Calculated properties

Crystal & Space group & Theory & Result \\
\hline
CaMn3Cl8 & R-3m & r2SCAN+U+rVV10 & field gradient Vzz (Ca) 1.19 ×10²¹ V/m²; field gradient's asymmetry (Ca) 0.00; quadrupole coupling size (Ca) 1.18 MHz; highest NQR line (Ca) 0.252 MHz; field gradient Vzz (Mn) 1.41 ×10²¹ V/m²; field gradient's asymmetry (Mn) 0.47 \\
BaYInO4 & P21/c & r²SCAN & field gradient Vzz (In) 7.24 ×10²¹ V/m²; field gradient's asymmetry (In) 0.42; quadrupole coupling size (In) 135 MHz; highest NQR line (In) 22.2 MHz \\
Na3HfF8 & Cmcm & r²SCAN & field gradient Vzz (Hf) -5.96 ×10²¹ V/m²; field gradient's asymmetry (Hf) 0.38; quadrupole coupling size (Hf) 486 MHz; highest NQR line (Hf) 103 MHz \\
EuOs2P2 & I4/mmm, No. 139 & r²SCAN & field gradient Vzz (Eu) -8.83 ×10²¹ V/m²; field gradient's asymmetry (Eu) 0.00; quadrupole coupling size (Eu) 193 MHz; highest NQR line (Eu) 57.8 MHz; field gradient's asymmetry (P) 0.00 \\
Mg6CrO8 & Fm-3m, No. 225 & r2SCAN+U & field gradient Vzz (Mg) 0.55 ×10²¹ V/m²; field gradient's asymmetry (Mg) 0.07; quadrupole coupling size (Mg) 2.67 MHz; highest NQR line (Mg) 0.800 MHz; field gradient Vzz (Cr) 10.9 ×10²¹ V/m²; field gradient's asymmetry (Cr) 0.00 \\
Ti5NiRh4 & P4/mmm, No. 123 & r²SCAN & field gradient Vzz (Ni) 1.78 ×10²¹ V/m²; field gradient's asymmetry (Ni) 0.00; quadrupole coupling size (Ni) 6.99 MHz; highest NQR line (Ni) 3.49 MHz \\
Mg3MnO4 & Pm-3m & r2SCAN+U & field gradient Vzz (Mg) -0.034 ×10²¹ V/m²; field gradient's asymmetry (Mg) 0.00; quadrupole coupling size (Mg) 0.163 MHz; highest NQR line (Mg) 0.049 MHz; field gradient Vzz (Mn) 0.00 ×10²¹ V/m² \\
Pa6BCl15 & Im-3m, No. 229 & r2SCAN+rVV10 & field gradient Vzz (B) -0.094 ×10²¹ V/m²; field gradient's asymmetry (B) 0.00; quadrupole coupling size (B) 0.092 MHz; highest NQR line (B) 0.046 MHz \\
Zr3NiRhPtAl3 & P-6, No. 174 & r²SCAN & field gradient Vzz (Zr) 4.54 ×10²¹ V/m²; field gradient's asymmetry (Zr) 0.09; quadrupole coupling size (Zr) 19.3 MHz; highest NQR line (Zr) 5.79 MHz; field gradient Vzz (Ni) 3.39 ×10²¹ V/m²; field gradient's asymmetry (Ni) 0.00 \\
PbMgF6 & R-3 & r²SCAN & field gradient Vzz (F) 14.4 ×10²¹ V/m²; field gradient's asymmetry (F) 0.15 \\
Au2Zn2Sn & I4/mmm, No. 139 & r²SCAN & field gradient Vzz (Sn) 3.00 ×10²¹ V/m²; field gradient's asymmetry (Sn) 0.00 \\
BaTiIrO6 & P312, No. 149 & r²SCAN & field gradient Vzz (Ba) -12.0 ×10²¹ V/m²; field gradient's asymmetry (Ba) 0.03; quadrupole coupling size (Ba) 68.4 MHz; highest NQR line (Ba) 34.2 MHz; field gradient Vzz (Ti) 0.78 ×10²¹ V/m²; field gradient's asymmetry (Ti) 0.04 \\